Formula & Symmetry & Case & Theory & Remark & Result \\
\hline
AuAgBa$_4$O$_6$ & Cmcm & vacancy on the O sublattice (V$_\text{O}$), 8f position, fractional coordinates 0, 0.27, 0.61, synthesis conditions most favouring the defect & r2SCAN with HSE06 band edges & further charges may be stable & defect formation energy of the +1 charge state for E$_F$ at the valence band edge 0.03 eV; defect formation energy of the 0 charge state for E$_F$ at the valence band edge 1.11 eV \\
Rh$_2$BaGe$_4$S$_6$ & Pbca & vacancy on the Ge sublattice (V$_\text{Ge}$), Wyckoff 8c, x = 0.08, y = 0.62, z = 0.92, in the chemical potential limit that most favors the defect & r2SCAN with HSE06 band edges & further charges may be stable & defect formation energy of the +2 charge state for E$_F$ at the valence band edge 1.60 eV; defect formation energy of the +1 charge state for E$_F$ at the valence band edge 1.54 eV; defect formation energy of the 0 charge state for E$_F$ at the valence band edge 1.46 eV; defect formation energy of the -1 charge state for E$_F$ at the valence band edge 3.12 eV; defect formation energy of the -2 charge state for E$_F$ at the valence band edge 4.19 eV \\
chalcopyrite CuAlSe2 & I-42d & interstitial Al, in the growth that favours it most & r2SCAN with HSE06 band edges & - & defect formation energy of the +2 charge state for E$_F$ at the valence band edge 2.09 eV; defect formation energy of the +1 charge state for E$_F$ at the valence band edge 2.76 eV; defect formation energy of the 0 charge state for E$_F$ at the valence band edge 5.00 eV; defect formation energy of the -1 charge state for E$_F$ at the valence band edge 6.57 eV; defect formation energy of the -2 charge state for E$_F$ at the valence band edge 9.15 eV \\
Rh$_2$ZnSe$_4$ & Fd$\bar{3}$m & Zn-on-Se antisite defect (Zn$_\text{Se}$), in the growth regime where the defect forms most readily & r2SCAN with HSE06 band edges & further charges may be stable & defect formation energy of the +1 charge state for E$_F$ at the valence band edge 1.52 eV; defect formation energy of the 0 charge state for E$_F$ at the valence band edge 2.81 eV \\
InZn$_2$AgS$_4$ & I$\bar{4}$2m & Li substituting for Zn (Li$_\text{Zn}$), in the growth regime where the defect forms most readily & r2SCAN with HSE06 band edges & further charges may be stable & defect formation energy of the -1 charge state for E$_F$ at the valence band edge 1.25 eV \\
ZrSr$_6$O$_8$ & Fm$\bar{3}$m & O self-interstitial (O$_\text{i}$), in the growth regime where the defect forms most readily & r2SCAN with HSE06 band edges & - & defect formation energy of the +1 charge state for E$_F$ at the valence band edge 0.55 eV; defect formation energy of the 0 charge state for E$_F$ at the valence band edge 1.31 eV; defect formation energy of the -1 charge state for E$_F$ at the valence band edge 4.27 eV; defect formation energy of the -2 charge state for E$_F$ at the valence band edge 7.78 eV \\
AcSF & P4/nmm & N substituting for S (N$_\text{S}$), in the growth regime where the defect forms most readily & r2SCAN with HSE06 band edges & further charges may be stable & defect formation energy of the 0 charge state for E$_F$ at the valence band edge 2.18 eV; defect formation energy of the -1 charge state for E$_F$ at the valence band edge 3.78 eV \\
H$_3$O$_5$LiS & Pna2$_1$ & Eu substituting for Li (Eu$_\text{Li}$), in the growth regime where the defect forms most readily & r2SCAN with HSE06 band edges & further charges may be stable & defect formation energy of the +3 charge state for E$_F$ at the valence band edge -2.50 eV; defect formation energy of the +2 charge state for E$_F$ at the valence band edge -3.20 eV; defect formation energy of the +1 charge state for E$_F$ at the valence band edge -0.80 eV; defect formation energy of the 0 charge state for E$_F$ at the valence band edge 6.18 eV \\
2H-MoS2 & P63/mmc & W on Mo's site, in the growth that favours it most & r2SCAN+rVV10 with HSE06 band edges & further charges may be stable; The perfect crystal gains by a distortion that a defect or a carrier set off in another calculation, so it is probably unstable at 0 K, and these numbers are for the undistorted form & defect formation energy of the 0 charge state for E$_F$ at the valence band edge 0.05 eV \\
AgMoO$_6$P & P2$_1$/c & S substituting for O (S$_\text{O}$), 4e site at (0.04, 0.16, 0.76), most favorable growth conditions for the defect & r2SCAN with HSE06 band edges & - & defect formation energy of the +4 charge state for E$_F$ at the valence band edge -1.72 eV; defect formation energy of the +3 charge state for E$_F$ at the valence band edge -1.35 eV; defect formation energy of the +1 charge state for E$_F$ at the valence band edge 0.20 eV; defect formation energy of the 0 charge state for E$_F$ at the valence band edge 1.32 eV \\
beta-Ge3N4 & P63/m & O on N's site, site 2c at 1/3 2/3 0.25, in equilibrium with the phases into which the crystal would decompose & r2SCAN with HSE06 band edges & - & defect formation energy of the +1 charge state for E$_F$ at the valence band edge -1.53 eV; defect formation energy of the 0 charge state for E$_F$ at the valence band edge 1.90 eV; defect formation energy of the -1 charge state for E$_F$ at the valence band edge 4.35 eV \\
SnTiO$_3$ & P2$_1$/m & Cl substituting for O (Cl$_\text{O}$), 2e site at (0.81, 0.25, 0.33), most favorable growth conditions for the defect & r2SCAN+rVV10 with HSE06 band edges & - & defect formation energy of the 0 charge state for E$_F$ at the valence band edge 1.62 eV; defect formation energy of the -1 charge state for E$_F$ at the valence band edge 4.22 eV \\